PET-OMat-S (machine-learned potential) gives UCu2P2O10 (C2/m) a Voigt–Reuss–Hill shear modulus of 34.90 GPa, a Young's modulus E in the Hill approximation of 92.83 GPa, a Poisson's ratio (Hill) of 0.330, a polycrystalline P-wave velocity of 5.360 km s⁻¹, a polycrystalline shear wave velocity of 2.700 km s⁻¹ and a Debye temperature from elastic wave velocities of 377.8 K.
DFT (r2SCAN) predicts that the random-alloy phase of Nb3Te0.5Au0.5 (Pm-3n) has a formation energy from the elements of -0.17 eV/atom.
DFT (r2SCAN) predicts that SnLa2Se (P4/mmm) has an ω_log (r2SCAN) of 12.4 meV and a twice the first moment of the Eliashberg function α²F(ω) of 21 meV².
r2SCAN+rVV10 predicts that K3BP2 (C2/c) has a CBM effective mass of 0.69 m₀.
DFT (r2SCAN) gives Hf3NbCN3 (Pmmm) a density of states within about 0.2 eV of the Fermi energy of 0.294 states/eV per atom.
r2SCAN+rVV10 with HSE06 band edges predicts that the cubic C (110)/La2SiO5 (100) interface has a valence band discontinuity ΔE_v (positive if higher in C) of 1.68 eV and a conduction band discontinuity ΔE_c (positive if higher in C) of 0.75 eV.
DFT (r2SCAN) gives Cd5Ag5La2 (Pmmm) a bulk modulus B of 74 GPa.
AM05 gives GaPtRhMn (F-43m) a density of states within about 0.2 eV of the Fermi energy of 0.562 states/eV per atom, a Fermi velocity averaged over the Fermi surface of 4.186 10⁵ m/s, a spin polarisation near the Fermi level of -16.91 % and a highest spin magnetic moment among all atomic sites of 3.667 μB.
DFT (r2SCAN) gives Ca2PbNP (P4/mmm) a density of states within about 0.2 eV of the Fermi energy of 0.224 states/eV per atom.
DFT (r2SCAN) predicts that Ga2ZnO4 spinel (temperature: 300) has a phonon thermal conductivity along the c axis at 300 K from r2SCAN Boltzmann transport calculations of 23.68 W/(m K). Measurements on it find a thermal conductivity of 22.1 W/(m K) (spinel, single crystal, 298 K).
DD-RSH-CAM predicts that Li on the Mg site (Li(Mg)) in spinel MgY2Se4 (remark: further charges may be stable) has a (0/-) defect level above the top of the valence band of 0.27 eV and a (0/-) defect level below the bottom of the conduction band of 2.39 eV.
DFT (r2SCAN) predicts that wurtzite AlN (sheared by +0.75% between the [0001] and [1-100] axes) has a ⟨d_NN⟩ of 1.886 Å, a distance from aluminum to the closest atom in its first coordination shell of 1.885 Å and a longest Al–neighbour distance in the first coordination sphere of 1.899 Å.
DFT (r2SCAN) predicts that PdCu2SiS4 (I-42m) has an interband imaginary permittivity ε″ at 0.5 eV of 31, an interband imaginary permittivity ε″ at 0.75 eV of 24, an interband imaginary permittivity ε″ at 1 eV of 16, an interband imaginary permittivity ε″ at 1.25 eV of 7.4, an interband imaginary permittivity ε″ at 1.5 eV of 6.4 and an interband imaginary permittivity ε″ at 2 eV of 1.2.
DFT (r2SCAN) gives InNaO2 (R-3m) a ρ of 5.70 g/cm^3, an energy above the convex hull of competing phases of -171 meV atom⁻¹ and an E_coh of 4.17 eV/atom.
DFT (r2SCAN) predicts that AuIrTi4 (P4/mmm) (remark: metallic, and in good metals electrons carry most of the heat) has an electronic thermal conductivity from the Wiedemann–Franz law at 300 K of 15 W/(m K), a B/G of 2.15, a longitudinal speed of sound of 5.18 km s⁻¹, a shear sound velocity of 2.78 km s⁻¹, an average sound velocity of 3.10 km s⁻¹, a T_D of 365 K and a κ_min of 0.93 W/(m K).
DFT-PBEsol gives perovskite FeSrO3 ((111) biaxial strain, ε = +2%) a V/N of 11.2 Å3/atom.
DFT (r2SCAN) predicts that CaB2S4 (Cc) has a nearest-neighbour B–S distance of 1.78 Å and a nearest-neighbour Ca–S distance of 2.87 Å.
MACE-MPA-0 (machine-learned potential) predicts that Ni2HfLa (Amm2) has a bulk modulus B of 68 GPa.
DFT (r2SCAN) predicts that a (100) slab of ZnIrRhTi (F-43m) (terminated by half a plane of RhIr, with TiZn beneath) has a work function of 3.96 eV.
DFT (r2SCAN) gives Cu2Ni2La3Si4 (Immm) a La 5d partial density of states at the Fermi level per eV per La atom of 1.02, a La 4f partial density of states at the Fermi level per eV per La atom of 0.066, a Ni 3d partial density of states at the Fermi level per eV per Ni atom of 0.81, a Cu 3d partial density of states at the Fermi level per eV per Cu atom of 0.12 and a Si 3p partial density of states at the Fermi level per eV per Si atom of 0.38.
DFT (r2SCAN) predicts that TlBS2 (R-3m) has an average phonon frequency of the Tl atoms of 41 cm⁻¹, an average phonon frequency of the B atoms of 593 cm⁻¹ and an average phonon frequency of the S atoms of 273 cm⁻¹.
DFT (r2SCAN) predicts that Co6AlGe (P4/mmm) has a R(450 nm) of 47 %, a R(550 nm) of 61 %, a R(633 nm) of 64 % and a R(650 nm) of 65 %.
DFT (r2SCAN) predicts that SnRuCoV (F-43m) has a V spin moment magnitude (with SOC) of 0.57 μB, a Co spin moment magnitude (with SOC) of 1.57 μB and a net spin moment with SOC of 2.01 μB per formula unit.
r2SCAN with HSE06 band edges predicts that an As vacancy (V(As)) in Rh2Ti2SbAs (Pm) (Wyckoff site 1b, x = 0.62, y = 0.5, z = 0.37) (remark: further charges may be stable) has a zero-phonon line energy E_ZPL for capture of an electron by the defect with charge 0 of 0.79 eV, a Franck–Condon shift for electron capture at charge 0 of 0.13 eV, a mean phonon energy of the q → q − 1 electron-capture transition with q = 0 of 22 meV, a lower bound to the Huang-Rhys S factor for electron capture at a centre in charge state 0 of 5.9, a classical barrier for electron capture by multiphonon emission at a center of charge 0 of 0.81 eV and a free-to-bound emission peak (radiative electron capture, initial q = 0) of 0.66 eV.